[the study of a molecule's splitting in DFT (r2SCAN, on a path from the gas that only a learned potential relaxed)] RhPdZnIn (space group F-43m), (110) surface (remark: on (110)): dissociative adsorption barrier of gas-phase H2 (r2SCAN) = 0 eV